Computed values

ulexite (NaCaB$_5$O$_6$(OH)$_6$·5H$_2$O); PBE0; calculated direct band gap 7.74 eV
ZnRhTeO6 (P-31c); HSE06; calculated direct band gap 1.01 eV
Cs$_3$Sn$_2$(SO$_4$)$_2$Cl$_3$ (C2/m); HSE06; calculated direct band gap 4.37 eV; calculated band gap including spin-orbit coupling 3.94 eV; calculated smallest direct gap including spin–orbit coupling (SOC) 4.33 eV
perovskite PrRuO$_3$; HSE06 (remark: 4f levels left out); calculated direct band gap 1.70 eV